{"compound": "CaY5Ag6", "space_group": "Cmmm, no. 65", "method": "r2SCAN", "energy above hull [meV/atom]": 5, "cohesive energy [eV/atom]": 3.64, "states at Fermi level [per eV per atom]": 0.60, "unenhanced Sommerfeld coefficient [mJ/(mol K²)]": 17.0, "density [g/cm³]": 6.54}
{"compound": "Ti2AlSb3", "space_group": "P-4m2, no. 115", "method": "PBEsol+DMFT", "electronic heat capacity coefficient γ [mJ/(mol K²)]": 7.404}